Simulation summary

[r2SCAN+rVV10] Pm2 Se5 (Cmcm): unit cell volume = 676.2 Å³, number of formula units Z = 4
[DFT (PBEsol)] 2H-AlP: cell volume V (Z = 2) = 81.87 Å³
[hybrid DFT (HSE06)] Cs1 S1 Sb1 Te1 (R3m): unit cell volume (hexagonal axes) = 407.6 Å³, number of atoms in the cell = 12, volume per atom = 33.97 Å³
[MACE-MPA-0 (machine-learned potential)] Cu2 Fe1 Mo1 (Pmmm): cell volume V (Z = 1) = 51.74 Å³